DFT results

When β1-Cu₃Al [Fm3̄m, cubic] is calculated with DFT (r2SCAN), the vibrational entropy at 50 K is 14.4 J/(mol K), the vibrational entropy at 100 K is 42.8 J/(mol K), the vibrational entropy at 200 K is 93.6 J/(mol K), the vibrational entropy at 298 K is 128.8 J/(mol K), the vibrational entropy at 600 K is 196.0 J/(mol K) and the vibrational entropy at 1000 K is 246.0 J/(mol K).

When La₃PdAg₂ [Cmmm, orthorhombic] is calculated with DFT (r2SCAN), the energy above the hull (EAH) is 28 meV/atom, the cohesive energy per atom is 4.04 eV per atom, the DOS at EF is 0.86 per eV per atom, the bare linear specific-heat coefficient γb is 12.12 mJ/(mol K²) and the crystal density is 7.70 g/cm^3.

We ran r2SCAN+rVV10 on amorphous Al-Zr-O (cation ratio Al:Zr = 53:47) (remark: a learned potential made the glass) and found that its vibrational entropy (300 K) is 1.88 k_B per atom and its ZPE is 79.5 meV/atom.

When BaPt₂As₂ [I4/mmm, tetragonal] is calculated with DFT (r2SCAN), the energy above the hull (EAH) is 79 meV/atom, the cohesive energy per atom is 4.66 eV per atom, the DOS at EF is 0.44 per eV per atom, the bare linear specific-heat coefficient γb is 5.20 mJ/(mol K²), the crystal density is 10.28 g/cm^3 and the ΔEf with SOC is -0.814 eV per atom.

When Ca₂Fe₂N₃ [C2/m, monoclinic] (uniaxial [010] strain of -0.8%) is calculated with PBEsol+DMFT, the coefficient of the T-linear term in the electronic heat capacity is 24.836 mJ/(mol K²).

When La₂IrIn [P4/mmm, tetragonal] is calculated with DFT (r2SCAN), the energy above the hull (EAH) is 107 meV/atom, the cohesive energy per atom is 4.99 eV per atom, the DOS at EF is 0.65 per eV per atom, the bare linear specific-heat coefficient γb is 6.16 mJ/(mol K²), the crystal density is 8.92 g/cm^3 and the ΔEf with SOC is -0.632 eV per atom.

When Bi₂CoSnO₆ [P2₁/c, monoclinic] is calculated with r2SCAN+U, the isochoric heat capacity CV at T = 50 K is 49 J/(mol K), the isochoric heat capacity CV at T = 100 K is 105 J/(mol K), the isochoric heat capacity CV at T = 200 K is 176 J/(mol K), the isochoric heat capacity CV at T = 298 K is 208 J/(mol K), the isochoric heat capacity CV at T = 600 K is 238 J/(mol K) and the isochoric heat capacity CV at T = 1000 K is 245 J/(mol K).

When BaAlSi₅O₂N₇ [P1, triclinic] is calculated with DFT (r2SCAN), the isochoric heat capacity CV at T = 50 K is 30 J/(mol K), the isochoric heat capacity CV at T = 100 K is 75 J/(mol K), the isochoric heat capacity CV at T = 200 K is 165 J/(mol K), the isochoric heat capacity CV at T = 298 K is 234 J/(mol K), the isochoric heat capacity CV at T = 600 K is 336 J/(mol K) and the isochoric heat capacity CV at T = 1000 K is 373 J/(mol K).

When MgHfPd₂ [Cmmm, orthorhombic] is calculated with PBEsol+DMFT, the coefficient of the T-linear term in the electronic heat capacity is 5.400 mJ/(mol K²).

We ran DFT (r2SCAN) on LaTiGe₃ [P6₃/mmc, hexagonal] and found that its isochoric heat capacity CV at T = 50 K is 35.0 J/(mol K), its isochoric heat capacity CV at T = 100 K is 79.5 J/(mol K), its isochoric heat capacity CV at T = 200 K is 109.5 J/(mol K), its isochoric heat capacity CV at T = 298 K is 117.5 J/(mol K), its isochoric heat capacity CV at T = 600 K is 123.0 J/(mol K) and its isochoric heat capacity CV at T = 1000 K is 124.0 J/(mol K).

We ran DFT (r2SCAN) on Ba₆InAl [I4/mmm, tetragonal] and found that its energy above the hull (EAH) is 60 meV/atom, its cohesive energy per atom is 2.46 eV per atom, its DOS at EF is 0.70 per eV per atom, its bare linear specific-heat coefficient γb is 13.28 mJ/(mol K²) and its crystal density is 3.84 g/cm^3.

We ran DFT (r2SCAN) on Sc2CoPt3Si4 [P-4m2] and found that its energy above the hull (EAH) is 60 meV/atom, its cohesive energy per atom is 5.81 eV per atom, its DOS at EF is 0.43 per eV per atom, its bare linear specific-heat coefficient γb is 10.1 mJ/(mol K²), its crystal density is 9.03 g/cm^3 and its ΔEf with SOC is -0.956 eV per atom.

When Mn₂FeCoC₄ [I4̄, tetragonal] (uniaxial [001] strain of -3.6%) is calculated with PBEsol+DMFT, the coefficient of the T-linear term in the electronic heat capacity is 25.776 mJ/(mol K²).

We ran DFT (r2SCAN) on VNiPd₁₄ [P4/mmm, tetragonal] and found that its energy above the hull (EAH) is 21 meV/atom, its cohesive energy per atom is 4.25 eV per atom, its DOS at EF is 1.10 per eV per atom, its bare linear specific-heat coefficient γb is 41.6 mJ/(mol K²) and its crystal density is 11.37 g/cm^3.

When Ca2Ir2Ga [Immm] is calculated with DFT (r2SCAN), the energy above the hull (EAH) is 0.0 meV/atom, the cohesive energy per atom is 4.89 eV per atom, the DOS at EF is 0.34 per eV per atom, the bare linear specific-heat coefficient γb is 3.95 mJ/(mol K²), the crystal density is 8.70 g/cm^3 and the ΔEf with SOC is -0.624 eV per atom.

We ran DFT (r2SCAN) on MgSn₂ [R3̄m, rhombohedral] and found that its energy above the hull (EAH) is 94 meV/atom, its cohesive energy per atom is 2.78 eV per atom, its DOS at EF is 0.30 per eV per atom, its bare linear specific-heat coefficient γb is 2.13 mJ/(mol K²), its crystal density is 5.24 g/cm^3 and its ΔEf with SOC is -0.036 eV per atom.